DFT results

* tetragonal PtNdSiF (P4/nmm): r²SCAN cell volume V 138.9 Å³, number of formula units Z 2
* Zn2Hg2SeTe3 (Pmm2): r²SCAN cell volume V 242.4 Å³, number of formula units Z 1
* I2LiN2Sc (No. 14): optB88-vdW cell volume V (Z = 2) 338.1 Å³, volume per atom 28.18 Å³
* CaCs2F6Mo (No. 225): r²SCAN cell volume V 702.4 Å³, number of formula units Z 4
* monoclinic TaSiICl$_7$ (Pm): r2SCAN+rVV10 cell volume V (Z = 2) 566.2 Å³
* Sn6Ge3PbSi2 (C2): PET-OMat-S (machine-learned potential) cell volume V 739.5 Å³, number of atoms in the cell 24
* hexagonal PbZnCa (P6$_3$mc): r²SCAN cell volume V (Z = 2) 148.7 Å³, volume per atom 24.79 Å³
* tetragonal Cu$_5$Co$_4$BaGe$_4$ (I4/mcm): GGA-PBE cell volume V 822.1 Å³, number of formula units Z 4, volume per atom 14.68 Å³
* trigonal SnGe$_3$Si$_8$ (P3m1): GFN1-xTB (tight binding) cell volume V 279.5 Å³, number of formula units Z 1
* monoclinic germanium carbide (P2/m): r²SCAN cell volume V 64.78 Å³, number of atoms in the cell 4, volume per atom 16.20 Å³
* rhombohedral ordered In$_{1.5}$Ga$_{0.5}$O$_3$ (R3): GGA-PBE cell volume V (hexagonal axes) 372.3 Å³, number of atoms in the cell 30
* orthorhombic nickel chromate (Cmmm): r²SCAN cell volume V (12 atoms) 108.0 Å³
* trigonal SnCo$_3$Ti$_2$ (P$\bar{3}$m1): r²SCAN cell volume V 164.9 Å³, number of atoms in the cell 12
* triclinic Cd$_5$MgS$_4$Te$_2$ (P1): PET-MAD-S 1.6 (machine-learned potential) cell volume V (Z = 1) 334.2 Å³, volume per atom 27.85 Å³
* Si3P4 (Fd-3m): LDA cell volume V (Z = 8) 928.5 Å³
* Sc2RuCo (Fm-3m): vdW-DF3-opt1 cell volume V 244.1 Å³, number of atoms in the cell 16
* hexagonal MoTa$_2$N (P6$_3$/mmc): GGA-PBE cell volume V 114.9 Å³, number of formula units Z 2
* monoclinic Al$_3$InZn (Cm): LDA cell volume V (10 atoms) 184.2 Å³
* tetragonal InPt$_2$Lu$_2$ (P4/mbm): HSE06 cell volume V (10 atoms) 211.1 Å³, volume per atom 21.11 Å³
* trigonal InB$_2$N$_3$ (P3m1): PW91 cell volume V (12 atoms) 108.2 Å³
* trigonal Sn$_2$Ge$_5$Pb (P3m1): MS2 cell volume V (8 atoms) 221.3 Å³
* monoclinic ordered Hf$_{0.5}$Ti$_{0.5}$Zr$_4$In (C2/m): r²SCAN cell volume V (24 atoms) 533.5 Å³
* orthorhombic AuSr$_2$ (Cmce): LDA cell volume V 465.8 Å³, number of atoms in the cell 12
* tetragonal ordered Ba$_{0.25}$Ca$_{0.75}$Te (P4/mmm): r²SCAN cell volume V (8 atoms) 286.0 Å³